- P4mm PbTiO3(100) on R-3m YOF(0001): r²SCAN+rVV10 work of separation 0.58 J/m², shortest distance across 2.09 Å, interface dipole 0.19 eV
- orthorhombic barium zirconium titanium oxide (Ba3ZrTi2O9) (Amm2), +1% (001) biaxial strain: PBEsol (remark: doubtful) hole mass (harmonic mean over directions) 1.360 m_e